{"compound": "CeCo₂GeN", "space_group": "Cmcm, #63", "method": "r2SCAN", "cerium 5d density of states at the Fermi energy per eV per cerium atom": 0.22, "cerium 4f density of states at the Fermi energy per eV per cerium atom": 1.06, "cobalt 3d density of states at the Fermi energy per eV per cobalt atom": 0.72, "germanium 4s density of states at the Fermi energy per eV per germanium atom": 0.017, "germanium 4p density of states at the Fermi energy per eV per germanium atom": 0.20, "nitrogen 2p density of states at the Fermi energy per eV per nitrogen atom": 0.096}